Crystal	Symmetry	Method	Result
Ti2In2N	R-3m, #166	SevenNet-0 (machine-learned potential)	unit-cell volume (hexagonal axes) 252.7 Å³; number of formula units Z 3
NbV5Sn2	P-4m2, #115	AM05	unit-cell volume 123.2 Å³; number of atoms in the cell 8